Calculated properties

[DFT-r2SCAN] Ni16Cu6Si7 (Fm-3m, no. 225), treated as non-magnetic: D_calc = 7.74 g/cm^3, crystal binding energy relative to isolated atoms = 4.83 eV per atom, DOS at EF = 0.563 per eV per atom
[r2SCAN+D4] CuHgSBr (Pmc21, no. 26): D_calc = 6.62 g/cm^3, formation energy with respect to competing phases = 25 meV/atom [measured: CuHgSBr (orthorhombic): density = 6.58 g/cm³ (295 K, calculated from X-ray cell)]
[DFT-PBEsol] B20 PtAl, at a pressure of 5 GPa: B0 = 227 GPa
[DFT-PBE] SnGe7 (Pmm2), neutral Sn-on-Ge antisite (site 1 of 7), 32-atom cell: theoretical gap between the highest occupied and lowest unoccupied levels = 0.000 eV
[DFT-PBEsol] K4Na4AsPCl2 (Pm, no. 6), neutral phosphorus self-interstitial (P_i), supercell size: 24 atoms, reference: pure elements: E_f = 0.7 eV
[DFT-PBEsol] AgCuSn (R3m): ΔHf = 0.2 eV per atom
[optB88-vdW] MgGeN2 (R3m, no. 160), -0.75% equibiaxial strain in (0001): strain energy = 1.225 meV/atom, average in-plane stress (σxx + σyy)/2 (tensile > 0) = -2.266 GPa
[DFT-HSE06] YAgMgCl6 (P312, no. 149): theoretical band gap = 5.0 eV
[DFT-HSE06] CsBH4 (F-43m): theoretical band gap = 6.9 eV
[DFT-r2SCAN] anatase-type SnO2 (I41/amd): electron effective mass m* = 0.25 m_0 [measured: SnO2 (P42/mnm): electron mass = 0.3 m_e (density-of-states)]
[r2SCAN+rVV10] RbSnCl2F (Cmcm, no. 63): net magnetization = 0.0 Bohr magnetons per atom
[r2SCAN+D4] S2Cl2·H2O (P21, no. 4): average volume per atom = 20 Å^3/atom
[DFT-r2SCAN] GdRhSb (Pnma, no. 62): D_calc = 9.79 g/cm^3, formation energy with respect to competing phases = -109 meV/atom, crystal binding energy relative to isolated atoms = 5.07 eV per atom, DOS at EF = 0.53 per eV per atom
[rSCAN] Ta2WMo2C5 (P3m1, no. 156), tungsten-site bismuth (Bi_W), 1-in-4 replacement (remark: doubtful: it includes the strain energy of another functional's geometry): ΔE_sub = 7.6 eV
[DFT-PBEsol] cubic SrF2: D_calc = 4.355 g/cm^3, mean distance to the closest neighbouring atom = 2.496 Å, a-axis lattice constant = 5.765 Å, average distance from the F site to its 4 nearest neighbors = 2.496 Å [measured: density = 4.24 g/cm³ (fluorite), a = 5.8 Å (cubic, 300 K)]
[DFT-r2SCAN] Pd2AgCd3 (P4/mmm, no. 123): B0 = 108 GPa
[DFT-r2SCAN] defect chalcopyrite HgGa2Se4 (I-4): electronic contribution to the dielectric constant from r2SCAN = 7.61
[r2SCAN+U+rVV10] TiCl3 (C2/m, no. 12) (remark: the magnetic order is undecided): net magnetization = 0.2 Bohr magnetons per atom
[DFT-r2SCAN] RbBi2F7 (Pmmn), window: 50 100: frequency of the strongest IR mode between 50 and 100 cm⁻¹ = 76 cm^-1, integrated molar absorption coefficient of the strongest IR line from 50 to 100 cm⁻¹ = 23 km/mol per formula unit, volume-normalized sum of IR mode intensities from 50 to 100 cm⁻¹ = 0.23 km/mol per Å³, intensity of the strongest IR band in the 50–100 cm⁻¹ region relative to the total IR intensity at all frequencies = 1 %, ω_max(Γ) without LO-TO splitting = 439 cm^-1
[DFT-PBE] Hf2AgCd (P4mm, no. 99), +1.5% equibiaxial strain in (001) (remark: doubtful: differences from other cells or methods may come from unequal k-meshes, smearings or other settings): lowest Γ-point phonon frequency excluding acoustic modes (imaginary reported as negative) = 82.20 cm^-1
[PBEsol with the coupling to phonons] SrBiSb (P21/m, no. 11): electronic specific heat coefficient γ = 3.55 mJ/(mol K²)
[DFT-HSE06] AlGa3P4 (P-43m): theoretical band gap = 2.3 eV
[DFT-r2SCAN] Ta2CoNi (Pmmm, no. 47): theoretical band gap = 0.0 eV
[r2SCAN+rVV10] BaMnF4 (Cmc21, no. 36): D_calc = 4.79 g/cm^3, formation energy with respect to competing phases = -1 meV/atom, crystal binding energy relative to isolated atoms = 5.12 eV per atom [measured: density = 4.634 g/cm³ (orthorhombic, single crystal, 298 K, X-ray lattice constants)]